Simulation summary

Cr5Os (#123) by r²SCAN -> E_hull 89 meV/atom, cohesive energy per atom 4.17 eV atom⁻¹, DOS at the Fermi level 0.50 per eV per atom, γ_bare 7.14 mJ/(mol K²), theoretical density 9.68 g cm⁻³, formation energy with SOC 0.087 eV atom⁻¹
TaNb2Rh3 (#123) by r²SCAN -> E_hull 29 meV/atom, cohesive energy per atom 6.66 eV atom⁻¹, DOS at the Fermi level 0.76 per eV per atom, γ_bare 10.74 mJ/(mol K²), theoretical density 11.96 g cm⁻³, formation energy with SOC -0.471 eV atom⁻¹
MgRh6B5 (C2/m) by r²SCAN -> E_hull 73 meV/atom, cohesive energy per atom 5.86 eV atom⁻¹, DOS at the Fermi level 0.22 per eV per atom, γ_bare 6.4 mJ/(mol K²), theoretical density 8.11 g cm⁻³
Zr2RuSi2 (C2/m) by r²SCAN -> E_hull 19 meV/atom, cohesive energy per atom 6.37 eV atom⁻¹, DOS at the Fermi level 0.40 per eV per atom, γ_bare 4.75 mJ/(mol K²), theoretical density 6.65 g cm⁻³
Y4AlSb (#216) by r²SCAN -> E_hull 75 meV/atom, cohesive energy per atom 4.36 eV atom⁻¹, DOS at the Fermi level 0.47 per eV per atom, γ_bare 6.60 mJ/(mol K²), theoretical density 4.91 g cm⁻³, formation energy with SOC -0.595 eV atom⁻¹
Mo7Cr (#166) by r²SCAN -> E_hull 63 meV/atom, cohesive energy per atom 5.30 eV atom⁻¹, DOS at the Fermi level 0.41 per eV per atom, γ_bare 7.76 mJ/(mol K²), theoretical density 9.82 g cm⁻³
BaAu12 (#139) by r²SCAN -> E_hull 15 meV/atom, cohesive energy per atom 3.53 eV atom⁻¹, DOS at the Fermi level 0.22 per eV per atom, γ_bare 6.6 mJ/(mol K²), theoretical density 16.17 g cm⁻³, formation energy with SOC -0.212 eV atom⁻¹
Mg3PdAu4 (P4/mmm) by r²SCAN -> E_hull 43 meV/atom, cohesive energy per atom 3.39 eV atom⁻¹, DOS at the Fermi level 0.29 per eV per atom, γ_bare 5.60 mJ/(mol K²), theoretical density 11.83 g cm⁻³, formation energy with SOC -0.536 eV atom⁻¹
LaCu2Al (#166) by r²SCAN -> E_hull 6 meV/atom, cohesive energy per atom 4.17 eV atom⁻¹, DOS at the Fermi level 0.67 per eV per atom, γ_bare 6.28 mJ/(mol K²), theoretical density 6.13 g cm⁻³
LiRu2B2 (#127) by r²SCAN -> E_hull 0.0 meV/atom, cohesive energy per atom 5.67 eV atom⁻¹, DOS at the Fermi level 0.41 per eV per atom, γ_bare 4.80 mJ/(mol K²), theoretical density 8.01 g cm⁻³
La4Ir2Ge (I-42d) by r²SCAN -> E_hull 66 meV/atom, cohesive energy per atom 5.60 eV atom⁻¹, DOS at the Fermi level 0.80 per eV per atom, γ_bare 13.16 mJ/(mol K²), theoretical density 8.82 g cm⁻³, formation energy with SOC -0.745 eV atom⁻¹
Hg4Se3S (#31) by r2SCAN+rVV10 -> E_hull 34 meV/atom, cohesive energy per atom 1.99 eV atom⁻¹, DOS at the Fermi level 0.005 per eV per atom, γ_bare 0.096 mJ/(mol K²), theoretical density 7.91 g cm⁻³, formation energy with SOC -0.229 eV atom⁻¹
YPt8Ag3 (#160) by r²SCAN -> E_hull 21 meV/atom, cohesive energy per atom 5.25 eV atom⁻¹, DOS at the Fermi level 0.56 per eV per atom, γ_bare 15.7 mJ/(mol K²), theoretical density 15.61 g cm⁻³, formation energy with SOC -0.380 eV atom⁻¹
NiRh4Ir4 (I4/mmm) by r²SCAN -> E_hull 20 meV/atom, cohesive energy per atom 6.11 eV atom⁻¹, DOS at the Fermi level 1.18 per eV per atom, γ_bare 24.93 mJ/(mol K²), theoretical density 16.79 g cm⁻³, formation energy with SOC -0.019 eV atom⁻¹
Sr3Pt3In (C2/m) by r²SCAN -> E_hull 53 meV/atom, cohesive energy per atom 4.41 eV atom⁻¹, DOS at the Fermi level 0.36 per eV per atom, γ_bare 5.95 mJ/(mol K²), theoretical density 8.73 g cm⁻³, formation energy with SOC -0.819 eV atom⁻¹
Ba10Y5Cu15O34 (#2) by r²SCAN -> E_hull 10 meV/atom, cohesive energy per atom 5.13 eV atom⁻¹, DOS at the Fermi level 0.13 per eV per atom, γ_bare 20.5 mJ/(mol K²), theoretical density 6.34 g cm⁻³
SrLaAuGe (#216) by r²SCAN -> E_hull 83 meV/atom, cohesive energy per atom 4.07 eV atom⁻¹, DOS at the Fermi level 0.06 per eV per atom, γ_bare 0.52 mJ/(mol K²), theoretical density 7.56 g cm⁻³, formation energy with SOC -0.805 eV atom⁻¹
Zr3Rh2PdZn3 (#189) by r²SCAN -> E_hull 8 meV/atom, cohesive energy per atom 4.73 eV atom⁻¹, DOS at the Fermi level 0.63 per eV per atom, γ_bare 13.32 mJ/(mol K²), theoretical density 8.54 g cm⁻³
Cs3ZnSn4 (#59) by r²SCAN -> E_hull 24 meV/atom, cohesive energy per atom 2.38 eV atom⁻¹, DOS at the Fermi level 0.33 per eV per atom, γ_bare 6.24 mJ/(mol K²), theoretical density 4.52 g cm⁻³, formation energy with SOC -0.315 eV atom⁻¹
Sc3MgNi4 (#166) by r²SCAN -> E_hull 31 meV/atom, cohesive energy per atom 4.44 eV atom⁻¹, DOS at the Fermi level 0.63 per eV per atom, γ_bare 11.92 mJ/(mol K²), theoretical density 5.40 g cm⁻³
Ag3AuTe2 (#72) by r2SCAN+rVV10 -> E_hull 85 meV/atom, cohesive energy per atom 3.05 eV atom⁻¹, DOS at the Fermi level 0.10 per eV per atom, γ_bare 1.38 mJ/(mol K²), theoretical density 8.77 g cm⁻³, formation energy with SOC 0.015 eV atom⁻¹ [measured: Ag3AuTe2 (I4132): density 8.85 g/cm³]
MnRuIr2 (#123) by r²SCAN -> E_hull 93 meV/atom, cohesive energy per atom 6.11 eV atom⁻¹, DOS at the Fermi level 0.81 per eV per atom, γ_bare 7.60 mJ/(mol K²), theoretical density 16.31 g cm⁻³, formation energy with SOC -0.176 eV atom⁻¹
ZrPdCuAl (#164) by r²SCAN -> E_hull 28 meV/atom, cohesive energy per atom 4.93 eV atom⁻¹, DOS at the Fermi level 0.51 per eV per atom, γ_bare 4.80 mJ/(mol K²), theoretical density 7.37 g cm⁻³
CaCoNi (Imma) by r²SCAN -> E_hull 106 meV/atom, cohesive energy per atom 3.79 eV atom⁻¹, DOS at the Fermi level 0.58 per eV per atom, γ_bare 4.08 mJ/(mol K²), theoretical density 5.61 g cm⁻³
Sc5MgIr6 (#71) by r²SCAN -> E_hull 0.0 meV/atom, cohesive energy per atom 6.41 eV atom⁻¹, DOS at the Fermi level 0.26 per eV per atom, γ_bare 7.2 mJ/(mol K²), theoretical density 11.95 g cm⁻³, formation energy with SOC -1.001 eV atom⁻¹
Nb5Se8 (#12) by r²SCAN -> E_hull 65 meV/atom, cohesive energy per atom 5.01 eV atom⁻¹, DOS at the Fermi level 0.37 per eV per atom, γ_bare 11.3 mJ/(mol K²), theoretical density 6.48 g cm⁻³
DyCo2B2 (#139) by r²SCAN -> E_hull 0.0 meV/atom, DOS at the Fermi level 0.28 per eV per atom, γ_bare 3.30 mJ/(mol K²), theoretical density 8.61 g cm⁻³
AcAu2In2 (I4/mmm) by r²SCAN -> E_hull 0.0 meV/atom, cohesive energy per atom 3.76 eV atom⁻¹, DOS at the Fermi level 0.45 per eV per atom, γ_bare 5.30 mJ/(mol K²), theoretical density 11.3 g cm⁻³, formation energy with SOC -0.744 eV atom⁻¹
BaSrSn (#189) by r²SCAN -> E_hull 33 meV/atom, cohesive energy per atom 3.12 eV atom⁻¹, DOS at the Fermi level 0.016 per eV per atom, γ_bare 0.12 mJ/(mol K²), theoretical density 4.58 g cm⁻³, formation energy with SOC -0.760 eV atom⁻¹
La2Fe2Ge2C (#12) by r²SCAN -> E_hull 7 meV/atom, cohesive energy per atom 5.18 eV atom⁻¹, DOS at the Fermi level 0.13 per eV per atom, γ_bare 2.17 mJ/(mol K²), theoretical density 6.80 g cm⁻³
Cr3TiTe8 (#166) by r2SCAN+rVV10 -> E_hull 32 meV/atom, cohesive energy per atom 3.48 eV atom⁻¹, DOS at the Fermi level 0.37 per eV per atom, γ_bare 10.4 mJ/(mol K²), theoretical density 6.28 g cm⁻³, formation energy with SOC -0.465 eV atom⁻¹
Ta5MoMn4 (#123) by r²SCAN -> E_hull 37 meV/atom, cohesive energy per atom 5.94 eV atom⁻¹, DOS at the Fermi level 0.52 per eV per atom, γ_bare 12.3 mJ/(mol K²), theoretical density 13.83 g cm⁻³, formation energy with SOC -0.120 eV atom⁻¹